| Formula | Space group | Theory | Result |
|---|---|---|---|
| Y3AgZn2 | P-3m1 | PET-OMAD-S (machine-learned potential) | unit cell volume (6 atoms) 133.6 Å³ |
| MgSnSe2 | R-3m | r2SCAN | cell volume (hexagonal axes) 290.4 Å³; number of atoms in the cell 12; volume per atom 24.20 Å³ |
| Al4As3PO16 | I-4 | PBE | unit cell volume (Z = 2) 805.1 Å³ |
| Sr2HfIrO6 | C2/m | r2SCAN | unit cell volume 258.8 Å³; number of formula units Z 2 |
| SrGeCl6 | Fm-3m | HISS | volume of the unit cell (Z = 4) 1096 Å³ |
| LuCo3B2 | P6/mmm | CHGNet 0.3.0 (machine-learned potential) | volume of the unit cell 63.92 Å³; number of atoms in the cell 6 |
| LiSr15(O2)16 | P1 | r2SCAN0 | conventional cell volume 678.7 Å³; number of formula units Z 1; volume per atom 14.14 Å³ |
| TiMoSn | P63/mmc | r2SCAN | cell volume V 107.6 Å³; number of atoms in the cell 6 |
| Pb2SeTe | R-3m | vdW-DF | volume of the conventional unit cell (hexagonal axes) 422.8 Å³; number of atoms in the cell 12 |
| M'-lutetium orthotantalate | P2/c | r2SCAN+U | volume of the conventional unit cell 142.7 Å³; number of formula units Z 2 |
| BaPdSnSi2 | I4mm | mBEEF | unit cell volume (Z = 2) 221.7 Å³ |
| V2CuC | R3m | r2SCAN | unit cell volume (hexagonal axes) 136.2 Å³; number of atoms in the cell 12; volume per atom 11.35 Å³ |
| Ag2CdSTe | P3m1 | PBEsol | volume of the unit cell 118.3 Å³; number of formula units Z 1; volume per atom 23.66 Å³ |
| BaSrPdAl | R3m | r2SCAN | unit cell volume (hexagonal axes) 443.1 Å³; number of atoms in the cell 12 |
| baddeleyite-type NbNO | P21/c | SevenNet-0+D3(BJ) (machine-learned potential) | cell volume 130.9 Å³; number of atoms in the cell 12 |
| LiRhBi | Pnma | r2SCAN+rVV10 | unit cell volume (Z = 4) 233.3 Å³; volume per atom 19.44 Å³ |